DFT results

Calculations on Te(10-10) covered by Fe(110) with r2SCAN+rVV10 with HSE06 band edges (remark: this method failed a lab check: a barrier's change between two metals on one substrate) yield an electron barrier of 0.303 eV and a hole barrier of 0.108 eV.
Calculations on cubic ZnS(110) covered by CoSi2(110) with r2SCAN+rVV10 with HSE06 band edges (remark: this method failed a lab check: a barrier's change between two metals on one substrate) yield an electron barrier of 1.11 eV and a hole barrier of 2.29 eV.
With r2SCAN+rVV10 with HSE06 band edges, we obtain for C2/c Pd5B2(100) on P21/m ZrSe3(001) (remark: this method failed a lab check: a barrier's change between two metals on one substrate) an electron barrier of 0.44 eV and a hole barrier of 0.50 eV.
Calculations on NaBr(100) covered by MnSb(10-10), coincidence cell 2 with r2SCAN+rVV10 with HSE06 band edges (remark: this method failed a lab check: a barrier's change between two metals on one substrate) yield an electron barrier of 2.94 eV and a hole barrier of 2.40 eV.
Calculations on hexagonal CdS(0001)A covered by YbPd(111) with r2SCAN+rVV10 with HSE06 band edges (remark: this method failed a lab check: a barrier's change between two metals on one substrate) yield an electron barrier of -0.0710 eV and a hole barrier of 2.26 eV.
With r2SCAN with HSE06 band edges, we obtain for α-FeSi2 on Si(110), with segregated Sc (remark: this method failed its lab check) an electron barrier of 0.19 eV and a hole barrier of 0.93 eV.
Calculations on Yb3Si5/GaP(110) with r2SCAN with HSE06 band edges (remark: this method failed a lab check: a barrier's change between two contacts on one III–V crystal; this method failed a lab check: a barrier's change between two nitrides or other such compounds on Si or Ge) yield an electron barrier of 1.27 eV and a hole barrier of 0.967 eV.
Calculations on Ge(111) covered by Ti2InN(0001) with r2SCAN+rVV10 with HSE06 band edges (remark: this method failed a lab check: a barrier's change between two metals on one substrate) yield an electron barrier of 0.713 eV and a hole barrier of -0.0416 eV.
Calculations on AlGaAs2(100) [zincblende (110)] covered by VP(10-10) with r2SCAN+rVV10 with HSE06 band edges (remark: this method failed a lab check: a barrier's change between two metals on one substrate) yield an electron barrier of 0.990 eV and a hole barrier of 0.760 eV.
Calculations on ScSi/InGaAs2(001) with r2SCAN with HSE06 band edges (remark: this method failed a lab check: a barrier's change between two contacts on one III–V crystal; this method failed a lab check: a barrier's change between two nitrides or other such compounds on Si or Ge) yield an electron barrier of -0.41 eV and a hole barrier of 0.93 eV.
Calculations on interstitially incorporated Cl at the boundary between C49-TiSi2(131) and the Si(111) substrate (impurity sheet density 1.3×10¹⁴ cm⁻²) with HSE06 hybrid DFT (remark: another sort of site lies lower; a lone dopant may differ; an idealized interface; the same calculation in r2SCAN failed its lab check) yield an electron barrier of 0.42 eV and a hole barrier of 0.73 eV.
With r2SCAN+rVV10 with HSE06 band edges, we obtain for a TiAl(101)/X1 oxyorthosilicate-type La2SiO5(−101) stack an electron barrier of 1.90 eV.